{"compound": "Sb(0001) [R-3m] grown on WO3(001) [P4/nmm]", "method": "r2SCAN+rVV10", "minimum atom–atom distance between film and substrate [angstrom]": 2.70, "interface dipole [eV]": -2.18}
{"compound": "NbAu2Ag", "space_group": "P4/mmm", "method": "LDA", "calculated electronic band gap [eV]": 0.0}
{"compound": "ordered Mg1.5Zn0.5NF(102)", "space_group": "No. 44", "method": "r2SCAN+rVV10", "E_surf [J m-2]": 1.1}
{"compound": "ordered Sn0.375Ge0.25Si0.375", "space_group": "No. 156", "method": "HISS", "calculated electronic band gap [eV]": 0.0}
{"compound": "GdLuP2O8", "space_group": "No. 119", "method": "r²SCAN", "total magnetic moment per atom [μ_B/atom]": 0.6}
{"compound": "Zn7Mo", "space_group": "No. 225", "system": "p-type transport", "method": "HSE06 + SOC", "Seebeck coefficient at 900 K and a carrier concentration of 1e+18 cm⁻³ [μV K⁻¹]": 4, "Seebeck coefficient at 900 K and a carrier concentration of 1e+19 cm⁻³ [μV K⁻¹]": 4, "Seebeck coefficient at 900 K and a carrier concentration of 1e+20 cm⁻³ [μV K⁻¹]": 4, "Seebeck coefficient at 900 K and a carrier concentration of 1e+21 cm⁻³ [μV K⁻¹]": 4}
{"compound": "InCu2BS4", "space_group": "No. 82", "system": "n-type carriers", "method": "HSE06 + SOC", "Seebeck coefficient at 900 K and a carrier concentration of 1e+18 cm⁻³ [μV K⁻¹]": -472, "Seebeck coefficient at 900 K and a carrier concentration of 1e+19 cm⁻³ [μV K⁻¹]": -279, "Seebeck coefficient at 900 K and a carrier concentration of 1e+20 cm⁻³ [μV K⁻¹]": -128}
{"compound": "SnW3S7Se", "space_group": "No. 156", "method": "rVV10", "formation energy [eV per atom]": -0.6}
{"compound": "Rh3La6Te", "space_group": "No. 11", "method": "r²SCAN", "principal EFG component V_zz at the Te site [×10²¹ V/m²]": 5.20, "asymmetry parameter of the electric field gradient at Te": 0.62}
{"compound": "orthorhombic ZnCu2SiSe4", "method": "r²SCAN", "peak center of the strongest Raman line [cm^-1]": 215, "Raman peak area percent (strongest line)": 29, "Raman scattering efficiency of the most intense mode [×10⁻⁹ per cm per sr]": 2900, "sum of the scattering efficiencies of all Raman lines [×10⁻⁹ per cm per sr]": 9800, "orientationally averaged clamped-ion permittivity": 8.01}
{"compound": "Ca3Pt4Zn7", "space_group": "P-1", "system": "Al substituting for Zn (next to 3 Pt and 5 Zn), 1 in 14", "method": "r²SCAN", "substitution energy [eV]": -0.5}
{"compound": "La2BiS", "space_group": "R-3m", "method": "SOGGA", "remark": "doubtful: it includes the strain energy of another functional's geometry", "formation energy [eV per atom]": -1.5}
{"compound": "LiCrTe2O6", "space_group": "No. 143", "method": "r2SCAN+U", "lowest zone-center optical phonon frequency [cm^-1]": 75}
{"compound": "Ni3Ca4O10", "space_group": "No. 61", "method": "r²SCAN", "cell volume per atom [Å³ per atom]": 11}
{"compound": "Be2SeS", "space_group": "P-4m2", "system": "holes", "method": "HSE06 + SOC", "(S²σ/τ)_max at room temperature [×10¹⁰ W/(m K² s)]": 8.7, "(S²σ/τ)_max at T = 600 K [×10¹⁰ W/(m K² s)]": 32, "(S²σ/τ)_max at T = 900 K [×10¹⁰ W/(m K² s)]": 66}
{"compound": "RaRhF5", "space_group": "Immm", "method": "r²SCAN", "average electron effective mass [mₑ]": 0.79}
{"compound": "Ba4PuNb3O12", "space_group": "Im-3m", "method": "r²SCAN", "calculated E_g (with SOC) [eV]": 0.00}
{"compound": "InBiCa2O6", "space_group": "No. 146", "method": "HSE06", "calculated direct gap E_g^dir [eV]": 2.54, "calculated E_g (with SOC) [eV]": 2.52}
{"compound": "γ-InSe", "space_group": "R3m", "system": "bands: hse06, direction: fastest, kelvin: 300, field: 20, length: 50, height: 1.4", "method": "ensemble Monte Carlo (on r2SCAN's valleys corrected by HSE06, with an input set by hand)", "remark": "with an input chosen by hand", "peak electron drift velocity [10⁷ cm/s]": 1.39, "field E at which electron v_d reaches 90% of v_max [kV/cm]": 12, "field E_peak of maximum electron drift velocity [kV/cm]": 16, "electron velocity roll-off from the peak field E_p to 2E_p [%]": 28, "electron drift velocity at 20 kV/cm [10⁷ cm/s]": 1.35, "ensemble-averaged electron energy at a field strength of 20 kV/cm [eV]": 0.258}
{"compound": "AlCuTi", "space_group": "No. 189", "method": "r²SCAN", "principal EFG component V_zz at the Ti site [×10²¹ V/m²]": -4.56, "asymmetry parameter of the electric field gradient at Ti": 0.29, "absolute value of eQV_zz/h at the titanium nucleus [MHz]": 27.2, "maximum titanium nuclear quadrupole resonance (NQR) frequency [MHz]": 5.78, "principal EFG component V_zz at the Al site [×10²¹ V/m²]": 1.27, "asymmetry parameter of the electric field gradient at Al": 0.64}
{"compound": "CrPd4", "space_group": "I4/m", "method": "PBEsol", "remark": "not the ground state", "cell volume per atom [Å³ per atom]": 14}
{"compound": "La2SbS", "space_group": "Imma", "method": "PBEsol", "cell volume per atom [Å³ per atom]": 29}
{"compound": "CaRh2B2", "space_group": "Fddd", "system": "holes", "method": "HSE06 + SOC", "(S²σ/τ)_max at room temperature [×10¹⁰ W/(m K² s)]": 0.93, "(S²σ/τ)_max at T = 600 K [×10¹⁰ W/(m K² s)]": 5.6, "(S²σ/τ)_max at T = 900 K [×10¹⁰ W/(m K² s)]": 13}
{"compound": "Au8MgGe2", "space_group": "No. 12", "method": "r²SCAN", "average partial charge on magnesium by Bader partitioning [e]": 1.66, "average partial charge on gold by Bader partitioning [e]": -0.35, "average partial charge on germanium by Bader partitioning [e]": 0.56}